Computed values

formula; space group; functional; result
GeSi2; P2/m; HSE; "unit-cell volume (12 atoms) 251.5 Å³; volume per atom 20.96 Å³"
hexagonal CdCsBr3; -; GGA-PBEsol; "unit cell volume 337.2 Å³; number of formula units Z 2"
SnPt6Te2; I4mm, tetragonal; r²SCAN; "volume of the conventional unit cell 344.3 Å³; number of atoms in the cell 18; volume per atom 19.13 Å³"
AsPTe3; C2/m, monoclinic; BEEF-vdW; "cell volume V 576.4 Å³; number of atoms in the cell 20"
Lu3O4Cl; R-3m; r²SCAN; unit cell volume (hexagonal axes, 48 atoms) 719.5 Å³
InTe; C2/m; r²SCAN+D3(BJ); "unit cell volume 288.9 Å³; number of atoms in the cell 8"
AlTaS2Se2; Pm; r²SCAN+D3(BJ); cell volume (Z = 1) 128.1 Å³
In4PtY; Cmcm, orthorhombic; r²SCAN; volume of the conventional unit cell (Z = 4) 552.7 Å³
Bi4Se4I3Cl; Cm, monoclinic; rVV10; "unit cell volume 826.0 Å³; number of atoms in the cell 24; volume per atom 34.42 Å³"
Li2Mg5Ni3O10; P-1; r²SCAN; "unit cell volume 177.2 Å³; number of formula units Z 1"
Cu2BaO4; Cmmm, orthorhombic; SCAN; "unit-cell volume 217.6 Å³; number of atoms in the cell 14"
Sr3Br2F4; I4/mmm, tetragonal; HSE; "unit-cell volume 367.0 Å³; number of formula units Z 2"
CoBa3; Cmmm, orthorhombic; GGA-PBEsol; unit cell volume (8 atoms) 346.0 Å³
SnPbS2; R-3m, rhombohedral; AM05; unit cell volume (hexagonal axes, Z = 3) 297.1 Å³
K2HgSnI6; R3; r²SCAN+rVV10; unit cell volume (hexagonal axes, Z = 3) 1336 Å³
Hg3CdSeTe3; R3m, rhombohedral; Stillinger-Weber (force field); volume of the conventional unit cell (hexagonal axes, 24 atoms) 774.4 Å³
wurtz-kesterite ZnAg2SiS4; -; r²SCAN; "unit cell volume 333.6 Å³; number of formula units Z 2"
MnLiF3; Pnna, orthorhombic; GGA-PBE; unit-cell volume (20 atoms) 238.8 Å³
Cu2SrGeS3Se; P1, triclinic; PET-OMat-S+D3(BJ) (machine-learned potential); cell volume (8 atoms) 166.7 Å³
ordered Fe3Ga0.5Al0.5; P4/mmm, tetragonal; GGA-PBE; "cell volume (8 atoms) 97.52 Å³; volume per atom 12.19 Å³"
YAgMgCa; F-43m, cubic; PET-OMat-S (machine-learned potential); volume of the conventional unit cell (Z = 4) 422.2 Å³
Ti3Pb; P63/mmc; r²SCAN; unit cell volume (8 atoms) 152.1 Å³
Mn2CuCoGe2; P-6m2; MACE-MPA-0 (machine-learned potential); "unit cell volume 79.26 Å³; number of atoms in the cell 6; volume per atom 13.21 Å³"
FeRu2Si; Fm-3m, cubic; PET-OMat-S (machine-learned potential); unit cell volume (Z = 4) 206.2 Å³